Formula & Space group & Functional & Cell volume V (hexagonal axes) [Å³] & Number of atoms in the cell \\
\hline
lithium niobium oxide (LiNbO$_3$) & R3c, no. 161 & PET-OMat-S (machine-learned potential) & 331.6 & 30 \\